{"formula": "2D heterostructure LaOCl/MoSi2N4", "xc": "HSE06 with r2SCAN's spin-orbit shift", "calculated lower sheet's gap [eV]": 2.40, "calculated upper sheet's gap [eV]": 5.90}
{"formula": "Ba3Pd4Al7", "sg": "No. 12", "xc": "r2SCAN", "plasma frequency [eV]": 3.23, "rms Fermi velocity [×10⁵ m/s]": 4.31, "resistivity times mean free path [×10⁻¹⁶ Ω m²]": 22.2, "lowest plasma frequency [eV]": 2.03, "highest plasma frequency [eV]": 4.29, "resistivity times mean free path along best axis [×10⁻¹⁶ Ω m²]": 13.3}